| Formula | Space group | Theory | Result |
|---|---|---|---|
| CaIrSn | Pnma, #62 | r2SCAN+rVV10 | volume of the unit cell (12 atoms) 257.6 Å³; volume per atom 21.47 Å³ |
| Pb2InN | Cmcm | LDA | volume of the unit cell 354.0 Å³; number of atoms in the cell 16; volume per atom 22.13 Å³ |
| niobium oxyphosphate | P4/nmm, #129 | PW91 | volume of the unit cell 173.3 Å³; number of formula units Z 2 |
| Rh2Ni2Mg3In | Fmmm, #69 | HSE03 | volume of the unit cell 468.1 Å³; number of formula units Z 4; volume per atom 14.63 Å³ |
| WTiV2O8 | Pm, #6 | SevenNet-0 (machine-learned potential) | volume of the unit cell 133.1 Å³; number of atoms in the cell 12 |
| K2NaInBr4 | P2/m, #10 | GGA-PBEsol | volume of the unit cell (Z = 1) 263.7 Å³; volume per atom 32.97 Å³ |
| LaCd2Ge2 | P-3m1, #164 | PET-OMat-S (machine-learned potential) | volume of the unit cell 127.0 Å³; number of atoms in the cell 5; volume per atom 25.39 Å³ |
| RuCo2IrRh2Al6 | Fmm2, #42 | MACE-MPA-0 (machine-learned potential) | volume of the unit cell (Z = 8) 1244 Å³ |
| ZrTe2O6 | P-3m1 | SCAN+rVV10 | volume of the unit cell (9 atoms) 149.2 Å³; volume per atom 16.57 Å³ |
| KSrVSe4 | P2_1/m, #11 | r2SCAN+rVV10 | volume of the unit cell 406.4 Å³; number of atoms in the cell 14 |
| hexagonal ReB2 | P63/mmc | r²SCAN | volume of the unit cell 54.42 Å³; number of atoms in the cell 6 |
| hexagonal gallium telluride | P6_3/mmc, #194 | PBE+D3(BJ) | volume of the unit cell 239.6 Å³; number of formula units Z 4 |